According to rev-vdW-DF2, tetragonal barium carbide has a net magnetic moment of 0.00 μB per atom. At the PBEsol level, CaGa2As2 (R-3m) shows a formation energy of -0.63 eV per atom. At the r2SCAN+rVV10 level, the (1-11) surface of CsGe2Br5 (P1) shows a surface energy of 0.24 J/m². At the PBEsol+DMFT level, trigonal Ta<sub>3</sub>V<sub>2</sub>CN<sub>4</sub> (P3m1) shows a largest lasting moment of a d shell in the paramagnet of 0.199 μB, a largest instantaneous moment of a d shell of 1.718 μB and a mass enhancement of the quasiparticles of 1.144. At the HSE06 level, monoclinic Yb<sub>4</sub>O<sub>4</sub>Se<sub>3</sub> (C2/m) shows a sizes of the largest moments within atomic spheres (Yb) of 0.98 μB. At the HISS level, monoclinic ZrTiS<sub>3</sub>Se (Cm) shows a calculated band gap of 0.98 eV. According to r2SCAN with HSE06 band edges, substitutional Gd on the Ga site (GdGa) in monoclinic GaAl<sub>2</sub>P<sub>3</sub> (Cc) (in the growth regime where the defect forms most readily) has a formation energy with Fermi level at valence band top (charge 0) of 2.28 eV. At the r2SCAN level, AgAl5S8 (F-43m) (remark: signs depend on the cell's orientation) shows a piezoelectric strain coefficient (d14) of -3.7 pC/N. According to r2SCAN+rVV10 with HSE06 band edges, Sb vacancy in BiSb3Te6 (R3m) (site 3a at 0 0 0.6, in the growth that favours it most) has a formation energy with Fermi level at valence band top (charge +1) of 1.17 eV, a formation energy with Fermi level at valence band top (charge 0) of 0.64 eV, a formation energy with Fermi level at valence band top (charge -1) of 0.64 eV, a formation energy with Fermi level at valence band top (charge -2) of 0.64 eV and a formation energy with Fermi level at valence band top (charge -3) of 0.65 eV. According to PBEsol, tetragonal CrNb<sub>2</sub>CN<sub>2</sub> (I4/mmm) has an elastic constant C13 of 129.9 GPa, an elastic constant C33 of 359.0 GPa, an elastic constant C44 of 95.47 GPa, a largest spin moment on one atom of 1.710 μB, a Poisson's ratio (Hill average) of 0.279 and a longitudinal speed of sound in a polycrystal of 7.711 km/s. At the HSE06 level, ScGaN2 (Cm) (-1% uniaxial strain along [010]) shows a lattice constant a of 11.44 Å, a lattice constant b of 3.350 Å, a lattice constant c of 6.084 Å, a density of 4.764 g/cm³, a mean distance to the nearest neighbour of 1.974 Å and a shortest distance from Sc to its first shell of neighbours of 2.043 Å. According to r2SCAN, a Cl–Ca defect pair (ClO–CaZr) in monoclinic zirconia (P2<sub>1</sub>/c) (remark: the host may rearrange around Ca_Zr–Cl_O(+1); the host may rearrange around Ca_Zr(0)) has a binding energy (positive if they attract) (Ca_Zr(0) + Cl_O(+1) → Ca_Zr–Cl_O(+1)) of 0.91 eV. According to r2SCAN, MgRuSn (I4mm) has a formation energy of -0.20 eV per atom. According to MN15-L, Ge3Si4C3 (Cm) (at 8 GPa) has a calculated band gap of 0.00 eV. According to PBEsol, hexagonal Ba<sub>2</sub>AgAuAs<sub>2</sub> (P-6m2) has a lowest optical phonon at the zone centre (negative if imaginary) of 57.75 cm⁻¹. According to r2SCAN, trigonal Dy<sub>2</sub>TmN<sub>3</sub> (P-3m1) has a volume of 14.3 Å³ per atom.